DFT results

Compound, Symmetry, Case, Theory, Result, measured
cubic BaF₂, -, (110)-plane biaxial strain: -0.8%, r2SCAN, lowest zone-centre optic mode frequency (negative when imaginary) 188.1 cm⁻¹; average κL at room temperature 8.882 W/(m·K); orientation-averaged phonon thermal conductivity at room temperature for isotopically pure material 8.911 W/(m·K), "unstrained BaF2 (cubic, Fm-3m): thermal conductivity = 11.7 W/(m K) (286 K)"
orthorhombic MoPt₂, Immm, -, LDA, lowest zone-centre optic mode frequency (negative when imaginary) 110.0 cm⁻¹, -
shirokshinite (F₂KMg₂NaO₁₀Si₄), -, under uniaxial strain of -1.5% in the [100] direction, r2SCAN, lowest zone-centre optic mode frequency (negative when imaginary) 81.01 cm⁻¹; one-third of the trace of the high-frequency dielectric tensor 2.369; static refractive index n(0) averaged over directions 1.539, -
tetragonal Ba₅OSb₂Te, P4/mmm, keeping the Ba₅Sb₂OSe lattice, r2SCAN, lowest zone-centre optic mode frequency (negative when imaginary) 31.14 cm⁻¹, -
LaThN2I, P21/m, at 2 GPa, r2SCAN, lowest zone-centre optic mode frequency (negative when imaginary) 42.74 cm⁻¹, -
rhombohedral AgInSe₂, R-3m, under uniaxial strain of +0.75% in the [1-100] direction, PET-OMAD-S (machine-learned potential), lowest zone-centre optic mode frequency (negative when imaginary) 61.37 cm⁻¹, -
Cd4HgTe5, I-4, -, PET-OMAD-S (machine-learned potential), lowest zone-centre optic mode frequency (negative when imaginary) 30.01 cm⁻¹; average κL at room temperature 1.971 W/(m·K); phonon thermal conductivity perpendicular to the c-axis at room temperature 2.012 W/(m·K); κph ∥ c at room temperature 1.891 W/(m·K); orientation-averaged phonon thermal conductivity at room temperature for isotopically pure material 1.981 W/(m·K), -
orthorhombic Cu₂GeSnTe₄, Fmm2, keeping the Na₂SnGeTe₄ lattice, PBEsol, lowest zone-centre optic mode frequency (negative when imaginary) -84.93 cm⁻¹, -